Simulation summary

PdSn3 (Pmmn) (-0.5% biaxial strain in the (001) plane) was studied in r²SCAN, where its maximum distance from Pd to its first-shell neighbors equals 2.802 angstrom and its lattice strain perpendicular to the (001) planes equals 0.512 %.